Calculated properties

crystal, symmetry, theory, net magnetization [Bohr magnetons per atom]
MgFeGe, "P4/nmm, tetragonal", r2SCAN+rVV10, 0.83
ZrTiBr, P-3m1, rev-vdW-DF2, 0.00
zinc metaarsenite, "P4₂/mbc, tetragonal", r²SCAN, 0.00
Tl₂Ba₃I₈, "C2, monoclinic", r2SCAN+rVV10, 0.00
Ti₂Be₂AlGe, "P6̄m2, hexagonal", r²SCAN, 0.00
LiNiAl5, P4/mmm, PBEsol, 0.00
GaRhO₃, "R3m, rhombohedral", r²SCAN, 0.00
CeCo₂B₂N, "I4/mmm, tetragonal", r²SCAN, 0.11
Zr₃Ti₃Si₂B, "P6̄2m, hexagonal", PBE, 0.00
TiCuH, P4/nmm, r²SCAN, 0.00
Nb₂O, "P3̄1m, trigonal", r²SCAN, 0.00
HfTiSe, P4/nmm, r2SCAN+rVV10, 0.00